DFT results

r2SCAN gives Pd$_{2}$Ga$_{3}$ [P$\bar{3}$m1] a phonon energy at which the cumulative resistivity at 77 K reaches 50% of its total of 11 meV. r²SCAN+rVV10 predicts that AgMnP$_{2}$S$_{6}$ [C2] has a magnetization M of 0.00 μ_B/atom. HSE06 predicts that Cs2CuAuBr2Cl4 [I4/mmm] has a calculated min. direct gap of 0.93 eV, a calculated band gap with SOC of 0.92 eV and a calculated direct band gap with SOC of 0.98 eV. r²SCAN+rVV10 predicts that melt-quenched amorphous Ge$_{30}$As$_{30}$Te$_{28}$Se$_{12}$ (at.%) (remark: a learned potential made the glass) has a harmonic specific heat at 100 K of 0.199 J/g·K, a harmonic specific heat at 150 K of 0.235 J/g·K, a harmonic specific heat at 200 K of 0.252 J/g·K, a harmonic specific heat at 250 K of 0.261 J/g·K, a harmonic specific heat at 300 K of 0.266 J/g·K and a harmonic specific heat at 400 K of 0.272 J/g·K. r²SCAN+U predicts that NaCo(SO4)F·2H2O [P21/m] has an avg. on-site spring constant k of Na of 45 N/m, an avg. on-site spring constant k of Co of 209 N/m, an avg. on-site spring constant k of H of 269 N/m, an avg. on-site spring constant k of S of 1217 N/m, an avg. on-site spring constant k of O of 430 N/m and an avg. on-site spring constant k of F of 112 N/m. r²SCAN+rVV10 predicts that CsAg$_{5}$Cl$_{8}$ [P$\bar{1}$] has an energy above the convex hull of 39 meV atom⁻¹, a crystal binding energy relative to isolated atoms of 2.83 eV atom⁻¹ and a D$_{calc}$ of 4.67 g/cm3. r²SCAN+rVV10 gives the (001) face of Cd$_{3}$Bi$_{4}$Sb$_{2}$ [P$\bar{1}$] a surface energy per unit area of 0.44 J/m2. PET-OMat-S (machine-learned potential) predicts that GaAlInB$_{2}$N$_{5}$ [Cm] has an average volume per atom of 9.6 A^3/atom. r²SCAN+rVV10 with HSE06 band edges gives Ni on Sn's site in CdSnAsP [I212121] an unpaired electron number in the q = 0 state of 2 and an unpaired electron number in the q = -1 state of 3. r²SCAN+rVV10 predicts that P-62m Pd2Si(11-21) on I-42d CuGaTe2(110) (remark: this method failed a lab check: work of separation) has a W$_{sep}$ of 1.14 J/m2. r2SCAN gives Ca$_{2}$Pt$_{4}$AlGe$_{3}$ [P$\bar{4}$m2] a resistivity–mean free path product along the worst axis of 34.9 ×10⁻¹⁶ Ω m². HSE06 gives C12H32CuF2N4O4 [P-1] a max. abs. magnetic moment per Cu atom (within atomic spheres) of 0.65 μB. r²SCAN+rVV10 gives Al-terminated 211 MAX-structured Ti$_{2}$AlN(0001) covered by Cd(0001) a W$_{sep}$ of 1.30 J/m2, an interfacial work of adhesion (bounded above by 2γ of the metal) of 0.92 J/m2, a contact angle of 0 ° and a metal–substrate distance of 2.58 angstrom. r²SCAN with HSE06 band edges gives Nd on Ag's site in Ag2MgSnS4 [P-42m] (remark: further charges may be stable; 4f levels left out) a charge-state transition level (2+/0) referenced to the VBM of 0.85 eV and a charge-state transition level (2+/0) under the CBM of 0.75 eV. r2SCAN gives BaAg$_{2}$PbF$_{8}$ [I$\bar{4}$] a Pb 6p orbital occupancy per atom of 0.7, a VBM-referenced center of mass of the occupied Pb 6p partial DOS of -5.19 eV, a F 2p orbital occupancy per atom of 5.7 and a VBM-referenced center of mass of the occupied F 2p partial DOS of -3.59 eV. r2SCAN predicts that NaInS$_{2}$ [P$\bar{3}$m1] has an orientationally averaged effective hole mass (harmonic average) of 0.712 m_e. r2SCAN gives VCr3Rh12 [P4/mmm] a volume dependence of the magnetic moment, ∂ln m/∂ln V of 1.88 and a bulk modulus of 239 GPa. r²SCAN+U predicts that Li$_{4}$Ni$_{3}$Mn$_{3}$W$_{2}$O$_{16}$ [Cm] has an E$_{form}$ of -1.98 eV atom⁻¹. r2SCAN gives Cu$_{2}$In$_{2}$O$_{5}$ [Pna2$_{1}$] a maximum spin moment within an atomic sphere of 0.65 μB, a splitting between spin-up and spin-down bands averaged over the top 1 eV of filled states of 0.003 eV, an avg. spin splitting (CBM to CBM + 1 eV) of 0.005 eV and an energy of the most stable non-altermagnetic spin configuration with respect to the most stable altermagnetic one of 0.9 meV per magnetic atom. r²SCAN+rVV10 with HSE06 band edges predicts that the tellurium self-interstitial (Te$_{i}$) in Na$_{14}$Mg$_{2}$Te$_{9}$ [P$\bar{3}$] (remark: further charges may be stable) has a charge-state transition level (2+/0) referenced to the VBM of 0.59 eV, a charge-state transition level (2+/0) under the CBM of 2.44 eV, a charge-state transition level (0/-) referenced to the VBM of 2.08 eV, a charge-state transition level (0/-) under the CBM of 0.95 eV, a charge-state transition level (-/2-) referenced to the VBM of 2.43 eV and a charge-state transition level (-/2-) under the CBM of 0.60 eV. r²SCAN+rVV10 predicts that C12H16Cl4N2Pd [C2/m] has a N 2p orbital occupancy per atom of 3.4, a VBM-referenced center of mass of the occupied N 2p partial DOS of -7.27 eV, a H 1s orbital occupancy per atom of 0.6, a VBM-referenced center of mass of the occupied H 1s partial DOS of -6.23 eV, a Pd 4d orbital occupancy per atom of 8.8 and a VBM-referenced center of mass of the occupied Pd 4d partial DOS of -1.29 eV. r2SCAN predicts that Ga2Te5 [I4/m] has a lowest optical phonon frequency at Γ (imaginary shown as negative) of 65.81 cm⁻¹. r2SCAN predicts that Pd$_{9}$Au$_{2}$Bi [P4/mmm] (remark: metallic, and in good metals electrons carry most of the heat) has a bulk modulus divided by modulus of rigidity of 4.08, a longitudinal sound velocity of 4.03 km/s, a sound velocity v$_{T}$ (shear mode) of 1.73 km/s, an average sound velocity of 1.96 km/s, a Debye temp. of 231 K and a κ$_{min}$ of 0.66 W/mK. r2SCAN predicts that Ba2CuZn6Ga [R-3m] has a nearest-neighbour bond length d(Cu–Zn) of 2.38 angstrom, a nearest-neighbour bond length d(Zn–Ga) of 2.64 angstrom and a nearest-neighbour bond length d(Ba–Zn) of 3.40 angstrom. AMSET without the carriers' screening of phonons (r²SCAN's bands fitted to HSE06's, with spin-orbit coupling) gives wurtz-stannite Li$_{2}$CdSnS$_{4}$ a fraction of electron scattering due to polar phonons in the pure crystal at 900 K of 95 %, a thermoelectric power factor (PF) anisotropy ratio, best/worst axis, with electron doping optimised for the best axis (AMSET, T = 900 K) of 1.8, a maximum n-type power factor along the best axis at 900 K (AMSET) of 4.0 μW/(cm K²), an electrical conductivity at an electron concentration of 10¹⁹ cm⁻³ and 900 K (AMSET) of 26 S/cm and an electron drift mobility μ computed using AMSET at a carrier density of 10¹⁹ cm⁻³ and 900 K of 16 cm² V⁻¹ s⁻¹. r2SCAN gives Ca$_{6}$Mg$_{5}$Sn [Cmmm] an electric field gradient V$_{zz}$ at Sn of -2.64 ×10²¹ V/m² and a tin electric field gradient (EFG) asymmetry parameter of 0.09. r2SCAN gives the (310) face of Fe$_{8}$Al [I4/mmm] a surface energy per unit area of 2.38 J/m2. r2SCAN gives HfZrInC [R3m] a magnitude of the Zr quadrupole coupling constant of 16.4 MHz, a position of the highest-frequency peak in the zirconium NQR spectrum of 4.91 MHz, an electric field gradient V$_{zz}$ at In of -26.1 ×10²¹ V/m², an indium electric field gradient (EFG) asymmetry parameter of 0.00, a magnitude of the In quadrupole coupling constant of 487 MHz and a position of the highest-frequency peak in the indium NQR spectrum of 81.1 MHz. r²SCAN+rVV10 gives melt-quenched amorphous Na$_{2}$O–SiO$_{2}$–Al$_{2}$O$_{3}$ (25.4 mol% Na$_{2}$O, 50.7 mol% SiO$_{2}$, 23.9 mol% Al$_{2}$O$_{3}$) (remark: a learned potential made the glass) a material density of 2.48 g/cm3. r2SCAN predicts that Nb12ZnGa3 [Pmmm] has a d$_{NN}$(Nb–Nb) of 2.55 angstrom, a nearest-neighbour bond length d(Nb–Ga) of 2.87 angstrom and a nearest-neighbour bond length d(Nb–Zn) of 2.88 angstrom. HSE06 gives antisite strontium on the yttrium sublattice (Sr$_{Y}$) in CaFe2O4-type SrY$_{2}$O$_{4}$ (4c (0.08, 0.25, 0.39)) (remark: further charges may be stable) a charge-state transition level (+/0) referenced to the VBM of 0.56 eV, a charge-state transition level (+/0) under the CBM of 4.78 eV, a charge-state transition level (0/-) referenced to the VBM of 0.63 eV and a charge-state transition level (0/-) under the CBM of 4.71 eV. r2SCAN gives AgMgZnF6 [C2/c] (at 300 K) a median MFP of heat-carrying phonons of 16 nm, a median speed of heat-carrying phonons of 2.2 km/s and a median lifetime of the phonons responsible for heat conduction of 6.8 ps.